Simulation summary

Crystal  Space group  Theory  Result  measured
tetragonal ordered ScGa0.5Al0.5  P4/mmm, tetragonal  DFT (r2SCAN)  C11 101 GPa; C12 72.9 GPa; C13 73.7 GPa; C33 96.6 GPa; C44 86.5 GPa; C66 86.6 GPa  -
Ca2MnHfO6  P21/c  r2SCAN+U  C11 304 GPa; C12 143 GPa; C13 101 GPa; C22 316 GPa; C23 98.8 GPa; C33 353 GPa  -
monoclinic C8H12N2NiO4S2  P21, monoclinic  r2SCAN+rVV10  C46 -0.4 GPa  -
α-Al  -  DFT (r2SCAN)  C11 144 GPa; C12 68.1 GPa; C44 47.4 GPa  C11 = 108 GPa (fcc, single crystal, 298 K), C12 = 61.3 GPa (fcc), C44 = 28.2 GPa (fcc, 298 K)